Computed values

We ran Tersoff (force field) on SiGe (#51) and found that its conventional cell volume is 85.10 Å³ and its number of atoms in the cell is 4. When Ba₂Mg₄Cu₂ZnCd (#99) is calculated with r2SCAN+rVV10, the conventional cell volume (20 atoms) is 505.9 Å³.